First-principles data

Compound, Symmetry, System, Method, Remark, Result
PtMn₂I₈, C2/m, -, r2SCAN+U+rVV10, -, largest spin magnetic moment in an atom-centered sphere 4.48 Bohr magnetons
FeMn, Pmmn, -, DFT-r2SCAN, -, elastic tensor component C11 163 GPa; elastic tensor component C12 115 GPa; elastic tensor component C13 71.4 GPa; elastic tensor component C22 254 GPa; elastic tensor component C23 15.6 GPa; elastic tensor component C33 262 GPa
HgNa₂Rb₃F₉, P3̄m1, -, DFT-r2SCAN, -, N_5d(EF) of Hg in states/(eV·Hg atom) 0.96; N_2p(EF) of F in states/(eV·F atom) 0.83
Al₅Cu₅Pr₂, Pmmm, -, DFT-r2SCAN, -, density 6.00 g/cc; energy relative to competing phases 96 meV atom⁻¹; DOS at the Fermi level 0.48 per eV per atom
Au₂NiSc, I4̄m2, -, DFT-r2SCAN, -, N_3d(EF) of Sc in states/(eV·Sc atom) 0.43; N_3d(EF) of Ni in states/(eV·Ni atom) 0.28; N_5d(EF) of Au in states/(eV·Au atom) 0.045
La2YAg2, P21/m, -, DFT-r2SCAN, -, plasma frequency ωp 2.62 eV; square root of the mean-square Fermi velocity 2.85 ×10⁵ m/s; resistivity–mean free path product (ρλ) 22.1 ×10⁻¹⁶ Ω m²; lowest Drude plasma frequency 2.35 eV; maximum Drude plasma frequency 2.83 eV; figure of merit ρλ along the optimal transport axis 19.6 ×10⁻¹⁶ Ω m²
WTe₀.₅Se₁.₅, P6₃/mmc, random-alloy phase, r2SCAN+rVV10, -, avg. NN spacing (W–Te) 2.71 angstrom; avg. NN spacing (W–Se) 2.54 angstrom
Zn₃CdSe₄, P4̄m2, -, r2SCAN+rVV10, -, percent a-axis strain at 1% volumetric strain 0.35; percent change in lattice parameter c per 1% change in volume 0.30
ZnMgSr₂, P4/mmm, -, r2SCAN+D3(BJ), -, mean density of states in a window of roughly ±0.4 eV centred on EF 0.756 states/eV per atom
Rb6ZnCoO5, Cm, -, r2SCAN+U, -, magnetic polarization J 0.12 T
I41/amd YSi2(001) on F-43m SiC(100), -, -, r2SCAN+rVV10, -, shortest film–substrate distance 1.87 angstrom
CBr₃F₃Ge, C2/m, -, r2SCAN+D3(BJ), -, me* 1.80 m₀
samarium oxyfluoride, R3̄m, Sm vacancy (V_Sm), DFT-HSE06, 4f levels left out, (2+/+) charge transition level above the VBM 0.93 eV; (2+/+) charge transition level below the CBM 5.31 eV; (+/0) charge transition level above the VBM 1.74 eV; donor ionization energy (+/0) 4.50 eV
LiK₃Si₄, Pnma, -, DFT-r2SCAN, -, highest longitudinal-optic (LO) polar mode frequency 498 cm^-1
Ti2Be17, R-3m, -, DFT-r2SCAN, -, ratio of absorption cross-section to particle volume for a small sphere suspended in water at wavelengths of 400 to 700 nm 16 μm²/μm³; ratio of absorption cross-section to particle volume for a small sphere suspended in water at wavelengths of 700 to 1350 nm 5.6 μm²/μm³
EuK₂Si₄O₁₀F, P2₁/m, -, DFT-r2SCAN, -, hole effective mass along the b axis 36 m₀
MoWCu₂Sr₄O₁₂, P4/m, -, DFT-r2SCAN, -, average frequency weighted by the Sr partial VDOS 124 cm^-1; average frequency weighted by the Cu partial VDOS 207 cm^-1; average frequency weighted by the W partial VDOS 193 cm^-1; average frequency weighted by the Mo partial VDOS 265 cm^-1; average frequency weighted by the O partial VDOS 404 cm^-1
kesterite-type CZTSe, -, "antisite Zn on the Cu sublattice (Zn_Cu), 2a (0, 0, 0)", r2SCAN with HSE06 band edges, -, (+/0) charge transition level above the VBM 0.77 eV; donor ionization energy (+/0) 0.01 eV
VTl₂Cl₃F, Immm, -, r2SCAN+U+rVV10, elastically unstable, density 5.80 g/cc
PaBi₂Cs₂Te₆, C2/m, -, DFT-HSE06, -, "theoretical smallest direct band-gap energy Eg,dir 2.31 eV"
BiAuCa, F4̄3m, -, r2SCAN+rVV10, "may be too low, without LO-TO splitting", maximum phonon frequency 204 cm^-1
palladium nitrate, P2₁/c, interstitial Li (Liᵢ), r2SCAN+rVV10 with HSE06 band edges, further charges may be stable, (+/0) charge transition level above the VBM 1.71 eV; donor ionization energy (+/0) 1.84 eV
"amorphous Si-Ta-Al-O-N (cation ratio Si:Ta:Al = 73:14:13, N/(N+O) = 0.27)", -, -, a learned potential, -, density 3.389 g/cc; atomic number density 73.652 atoms/nm³; mean cationic coordination number 4.155
Ga₂Sr₃O₅Cl₂, P2₁2₁2₁, -, DFT-r2SCAN, -, occupation n_3p per Cl atom 5.7; band center ε_3p − E_VBM of occupied Cl states -1.82 eV
sodium hydrosulfide, P2₁/m, -, DFT-HSE06, -, "theoretical smallest direct band-gap energy Eg,dir 4.42 eV; theoretical Eg^SOC 4.40 eV"
Ga₂CuLa, Cmcm, -, DFT-r2SCAN, -, absolute value of the nuclear quadrupole coupling constant of copper 5.99 MHz; highest zero-field quadrupole resonance frequency of the Cu nuclei 3.13 MHz; principal EFG component Vzz at the Ga site -1.99 ×10²¹ V/m²; EFG asymmetry parameter η at the Ga site 0.48; absolute value of the nuclear quadrupole coupling constant of gallium 8.24 MHz; highest zero-field quadrupole resonance frequency of the Ga nuclei 4.27 MHz
vanadium diselenide, C2/m, -, r2SCAN+rVV10, -, DOS(EF) 0.47 per eV per atom
MgCm₂VO₆, C2/m, -, r2SCAN+U, -, mean atomic volume 11.6 Å³ per atom
Tl2Cu3PdF12, C2, -, r2SCAN+U, -, theoretical VBM–CBM gap 2.34 eV
TiZrSi, P6̄2m, -, rev-vdW-DF2, -, mean density of states in a window of roughly ±0.2 eV centred on EF 0.701 states/eV per atom
YGaTe3, Ama2, holes, r2SCAN + spin-orbit coupling, "The undoped crystal's own electrons and holes change the coefficient by 10 μV/K or more up to 10¹⁸ per cm³ at 600 K and up to 10¹⁹ at 900 K, and the second set's often at heavier doping and lower temperature too. Those values hang on the gap, and on giving electrons and holes the same relaxation time. r2SCAN usually makes a gap too narrow. HSE06 gives these bands a gap of 0.84 eV", "Seebeck coefficient (1e+18 cm⁻³ doping, 600 K) 452 uV/K; Seebeck coefficient (1e+19 cm⁻³ doping, 600 K) 303 uV/K; Seebeck coefficient (1e+20 cm⁻³ doping, 600 K) 128 uV/K; Seebeck coefficient (1e+21 cm⁻³ doping, 600 K) 50 uV/K"
Ba2Ca(BO3)2, C2/m, holes, r2SCAN + spin-orbit coupling, -, "Seebeck coefficient (1e+18 cm⁻³ doping, 900 K) 825 uV/K; Seebeck coefficient (1e+19 cm⁻³ doping, 900 K) 627 uV/K; Seebeck coefficient (1e+20 cm⁻³ doping, 900 K) 429 uV/K; Seebeck coefficient (1e+21 cm⁻³ doping, 900 K) 232 uV/K"